Crystal  Space group  System  Functional  WF [eV]
hexagonal PdPt₂Te₃  P6₃/mmc  (11-20) surface plane  r2SCAN+rVV10  4.73
α-VIr  Cmmm  (201) surface  r2SCAN  4.62